1. InK6O4 [P63mc]: r2SCAN minimum indium–oxygen bond distance d_min 2.10 angstrom, minimum potassium–oxygen bond distance d_min 2.69 angstrom
2. a-Si77B5N18 (ρ = 2.387 g/cm³): r2SCAN+rVV10 (remark: a learned potential made the glass; this method failed its lab check; its conductivities tend to be low) harmonic Allen-Feldman heat conductivity at 300 K 0.775 W/m-K, Dth at 300 K 0.442 mm²/s
3. Ca4H6BrCl [C2/m], uniaxial [010] strain of -3%: AM05 calculated bandgap energy 1.3 eV
4. Zr5Zn [P4/mmm]: PBEsol (remark: doubtful) ωp ∥ c 2.891 eV